{"formula": "Si2C3", "sg": "C2/m", "case": "+1% uniaxial strain along [100]", "xc": "GLLB-SC", "hole eff. mass (directional harmonic avg.) [m₀]": 0.432}
{"formula": "KCN", "sg": "Pmmn", "xc": "DFT-LDA", "E_form [eV per atom]": -0.26, "experiment": "KCN (Fm-3m): formation enthalpy = -28.1 kcal/mol (298 K)"}
{"formula": "La2Pt4Zn3Ag", "sg": "C222", "xc": "r2SCAN meta-GGA", "E_form [eV per atom]": -0.82}
{"formula": "a-GeTeSe (atomic ratio Ge:Te:Se = 42:29:29)", "xc": "r2SCAN+rVV10", "remark": "a learned potential made the glass; this method failed its lab check; its conductivities tend to be low", "Allen-Feldman thermal conductivity at 100 K [W/(m K)]": 0.144, "Allen-Feldman thermal conductivity at 150 K [W/(m K)]": 0.152, "Allen-Feldman thermal conductivity at 200 K [W/(m K)]": 0.155, "Allen-Feldman thermal conductivity at 250 K [W/(m K)]": 0.156, "Allen-Feldman thermal conductivity at 400 K [W/(m K)]": 0.158, "Allen-Feldman thermal conductivity at 500 K [W/(m K)]": 0.159}
{"formula": "Li2B2Se5", "sg": "C2/c", "xc": "r2SCAN + SOC", "thermopower of the undoped material at 900 K assuming DOS-proportional scattering [uV/K]": -652}
{"formula": "InAlCrF6", "sg": "C2", "xc": "r2SCAN+U", "C44 [GPa]": 11.0, "C55 [GPa]": 9.7, "C66 [GPa]": 13.8, "C15 [GPa]": 2.6, "C25 [GPa]": -4.4, "C35 [GPa]": -1.7}
{"formula": "Ba5CrN5", "sg": "C2/m", "xc": "DD-r2SCANH with spin-orbit coupling", "calculated electronic band gap [eV]": 0.53}
{"formula": "LiLaO2", "sg": "P4/nmm", "xc": "DFT-LDA", "average volume per atom [Å³/atom]": 13.9}
{"formula": "Ba2BeN2", "sg": "I4/mmm", "xc": "r2SCAN meta-GGA", "min. optical phonon freq. at Γ (imag. as negative) [cm⁻¹]": 72.71}
{"formula": "Sr5AgAs3", "sg": "P6_3/mcm", "xc": "HSE06 hybrid DFT", "calculated Eg^dir [eV]": 0.47, "calculated energy gap including spin-orbit interaction [eV]": 0.46, "density [g/cc]": 4.70, "energy relative to competing phases [meV atom⁻¹]": 83}
{"formula": "Cu2Ag2Au3", "sg": "Cmmm", "xc": "r2SCAN meta-GGA", "CIELAB lightness L*": 86, "CIE a*": 1, "yellowness (b*)": 11, "chroma C*": 11}
{"formula": "Sr3MoO6", "sg": "C2/m", "case": "external pressure of 5 GPa", "xc": "HSE06 hybrid DFT", "calculated lowest direct bandgap [eV]": 3.953, "median ħω of optical transitions [eV]": 9.521}
{"formula": "ZnCr2SnO6", "sg": "R3", "case": "N substituting for O (site 2 of 2), 1 in 24", "xc": "r2SCAN meta-GGA", "ΔE_sub [eV]": 4.14}
{"formula": "FeCu6Zn5", "sg": "Cmmm", "xc": "r2SCAN meta-GGA", "plasma frequency [eV]": 6.93, "r.m.s. Fermi speed [×10⁵ m/s]": 8.44, "product of resistivity and mean free path [×10⁻¹⁶ Ω m²]": 10.4, "minimum plasma frequency [eV]": 6.58, "ħω_p (max) [eV]": 7.26, "figure of merit ρλ along the optimal transport axis [×10⁻¹⁶ Ω m²]": 9.40}
{"formula": "Ir3Pt2Ag", "sg": "Cm", "xc": "DFT (PBEsol)", "calculated electronic band gap [eV]": 0.00}
{"formula": "ordered Cd0.2Zn0.8Te0.8Se0.2", "sg": "Imm2", "xc": "r2SCAN+rVV10", "mean on-site interatomic force constant (IFC) for Cd [N/m]": 85, "mean on-site interatomic force constant (IFC) for Zn [N/m]": 89, "mean on-site interatomic force constant (IFC) for Te [N/m]": 124, "mean on-site interatomic force constant (IFC) for Se [N/m]": 126}
{"formula": "W2IrNi", "sg": "Pmm2", "case": "+3% uniaxial strain along [100], other dimensions held", "xc": "r2SCAN meta-GGA", "min. optical phonon freq. at Γ (imag. as negative) [cm⁻¹]": 87.67}
{"formula": "ScGaO3", "sg": "C2/c", "case": "temperature: 600 K", "xc": "r2SCAN meta-GGA", "frequency below which phonons contribute 50% of κL [cm⁻¹]": 73, "frequency below which phonons contribute 90% of κL [cm⁻¹]": 202}
{"formula": "Ba2GaSnP", "sg": "P2_1/m", "xc": "r2SCAN + SOC", "remark": "The undoped crystal's own electrons and holes change the coefficient by 10 μV/K or more up to 10¹⁹ per cm³ at 300 K, up to 10²⁰ at 600 K and up to 10²⁰ at 900 K, and the second set's often at heavier doping and lower temperature too. Those values hang on the gap, and on giving electrons and holes the same relaxation time. r2SCAN usually makes a gap too narrow. HSE06 gives these bands a gap of 0.25 eV", "electrical conductivity divided by relaxation time (undoped, third-best conducting axis, 300 K) [×10¹⁸ per Ω m s]": 0.31, "electrical conductivity divided by relaxation time (undoped, third-best conducting axis, 600 K) [×10¹⁸ per Ω m s]": 1.2, "electrical conductivity divided by relaxation time (undoped, third-best conducting axis, 900 K) [×10¹⁸ per Ω m s]": 2.2}
{"formula": "Na3Y(PO4)2", "sg": "C2/m", "xc": "HSE06 hybrid DFT", "calculated electronic band gap [eV]": 6.70}
{"formula": "BaSnF4", "sg": "Amm2", "xc": "HSE06 hybrid DFT", "calculated electronic band gap [eV]": 4.26}
{"formula": "Ba2Cu3P4", "sg": "Ibam", "xc": "r2SCAN + SOC", "remark": "The undoped crystal's own electrons and holes change the coefficient by 10 μV/K or more up to 10²¹ per cm³ at 300 K, up to 10²¹ at 600 K and up to 10²¹ at 900 K, and the second set's often at heavier doping and lower temperature too. Those values, of which some even have their sign reversed, hang on the overlap, and on giving electrons and holes the same relaxation time. r2SCAN can close a real gap. HSE06 gives these bands no gap", "intrinsic c-axis conductivity normalised by the relaxation time τ at 300 K [×10¹⁸ per Ω m s]": 180, "intrinsic c-axis conductivity normalised by the relaxation time τ at 600 K [×10¹⁸ per Ω m s]": 170, "intrinsic c-axis conductivity normalised by the relaxation time τ at 900 K [×10¹⁸ per Ω m s]": 160}
{"formula": "amorphous La50Hf40Pb10 oxide", "xc": "r2SCAN+rVV10", "remark": "a learned potential made the glass", "Cahill-Pohl minimum thermal conductivity at 300 K [W/(m K)]": 0.71, "high-temperature minimum thermal conductivity (Cahill model) [W/(m K)]": 0.76, "vL [km s⁻¹]": 4.17, "shear sound velocity [km s⁻¹]": 2.13}
{"formula": "ordered Cd0.2Zn0.8Se", "sg": "R3m", "case": "hydrogen interstitial defect (H_i), at the chemical potential limit most favorable to the defect", "xc": "r2SCAN with HSE06 band edges", "defect formation energy E^f for a mid-gap Fermi level [eV]": 1.85}